First-principles data

Q: What does r²SCAN give for monoclinic Y$_6$CP$_2$Se$_3$ (C2/m, #12)?
A: The ε$_2$^inter(0.5 eV) is 6.9, the ε$_2$^inter(0.75 eV) is 3.3, the ε$_2$^inter(1 eV) is 2.3, the ε$_2$^inter(1.25 eV) is 1.9, the ε$_2$^inter(1.5 eV) is 1.7 and the ε$_2$^inter(2 eV) is 2.6.

Q: What does r²SCAN give for trigonal RhPtCu (P3m1, #156)?
A: The ε$_2$^inter(0.5 eV) is 171, the ε$_2$^inter(0.75 eV) is 87, the ε$_2$^inter(1 eV) is 58, the ε$_2$^inter(1.25 eV) is 38, the ε$_2$^inter(1.5 eV) is 31 and the ε$_2$^inter(2 eV) is 22.

Task: estimate the B1WC result for RbLiZnO2 (P3m1).
Answer: computed E$_{gap}$ 3.11 eV

Task: estimate the GGA-PBEsol result for InGaAl3Sb5 (R3m).
Answer: computed E$_g$^dir 0.172 eV

Q: What does r²SCAN give for a neutral vacancy on the Ru sublattice (VRu) in Ruddlesden–Popper SRO327 (Ccce, #68) (Ru-rich limit)?
A: The unrelaxed E$_{form}$ is 4.68 eV and the change in net magnetisation is 2 μ_B.

Task: estimate the r²SCAN result for orthorhombic Li$_2$PtS$_2$ (Immm, #71).
Answer: zz component of the Li electric-field-gradient tensor in its principal axis system -0.013 ×10²¹ V/m², Li quadrupolar asymmetry parameter η$_Q$ 0.61, absolute value of the nuclear quadrupole coupling constant of lithium 0.013 MHz, highest zero-field quadrupole resonance frequency of the Li nuclei 0.007 MHz, zz component of the S electric-field-gradient tensor in its principal axis system -10.6 ×10²¹ V/m² and S quadrupolar asymmetry parameter η$_Q$ 0.48

Task: estimate the r²SCAN result for rhombohedral Na$_4$Y$_3$NpS$_8$ (R$\bar{3}$m, #166).
Answer: hole eff. mass (ab plane) 1.4 m0

Task: estimate the r2SCAN+rVV10 result for the CuTe(001)/MoO$_3$(100) interface (remark: this method failed a lab check: work of separation).
Answer: ideal work of separation (W$_{sep}$) 0.30 J m-2

Task: estimate the r2SCAN+U result for tetragonal BaAgCu$_2$F$_8$ (I$\bar{4}$, #82).
Answer: mean Bader effective charge Q$_B$ of Ag 1.08 e, mean Bader effective charge Q$_B$ of Ba 1.76 e, mean Bader effective charge Q$_B$ of Cu 1.43 e and mean Bader effective charge Q$_B$ of F -0.71 e

Q: What does r2SCAN+rVV10 with HSE06 band edges give for N incorporated on the Te sublattice (NTe) in orthorhombic Cu$_2$CdSnTe$_2$S$_2$ (Fmm2, #42) (optimal growth conditions for forming the defect)?
A: The energy of defect formation with the Fermi level at the gap centre is 2.71 eV.

Task: estimate the r2SCAN+rVV10 with dielectric-dependent hybrid r2SCAN band edges result for P-4m2 AlInP2(100) [zincblende (110)] on F-43m ZnSe(110) (remark: not checked against measurements).
Answer: hole barrier from AlInP$_2$ into ZnSe 0.64 eV and electron barrier from ZnSe into AlInP$_2$ 0.26 eV

Q: What does r²SCAN give for Ta5Mo4Pd (P4/mmm)?
A: The mean Bader effective charge Q$_B$ of Ta is 0.70 e, the mean Bader effective charge Q$_B$ of Mo is -0.57 e and the mean Bader effective charge Q$_B$ of Pd is -1.20 e.

Task: estimate the r²SCAN result for tetragonal Ca$_2$AgAu$_3$Ge$_4$ (P$\bar{4}$m2, #115).
Answer: λ at the reflectance dip 490 nm and reflectance at the dip minimum 38 %

Task: estimate the r²SCAN result for monoclinic Au$_4$Zn$_2$Sn$_3$ (C2/m, #12).
Answer: Fermi-level DOS projected onto Au 5d orbitals (per eV per Au atom) 0.079, Fermi-level DOS projected onto Zn 3d orbitals (per eV per Zn atom) 0.007, Fermi-level DOS projected onto Sn 5s orbitals (per eV per Sn atom) 0.081 and Fermi-level DOS projected onto Sn 5p orbitals (per eV per Sn atom) 0.50

Task: estimate the r²SCAN result for monoclinic CaNiZn$_{11}$ (C2/m, #12).
Answer: unscreened Drude plasma energy 5.44 eV, lowest principal unscreened plasma frequency 5.07 eV, first (lowest) plasmon energy 12.06 eV, localised surface plasmon Q factor (−ε$_1$/ε$_2$) for 633 nm light 0.33, percentage of solar radiation absorbed by an opaque slab 27 % and VLT (10 nm film) 17 %

Q: What does r2SCAN+rVV10 give for tetragonal Cu$_3$InTe$_4$ (P$\bar{4}$m2, #115)?
A: The zz component of the In electric-field-gradient tensor in its principal axis system is -2.97 ×10²¹ V/m², the In quadrupolar asymmetry parameter η$_Q$ is 0.00, the absolute value of the nuclear quadrupole coupling constant of indium is 55.5 MHz and the highest zero-field quadrupole resonance frequency of the In nuclei is 9.24 MHz.